First-principles data

Calculations on Ag<sub>3</sub>PdBr<sub>2</sub>Cl<sub>6</sub> (C2/m, monoclinic) with r2SCAN meta-GGA yield a conventional cell volume (Z = 2) of 574.6 Å³.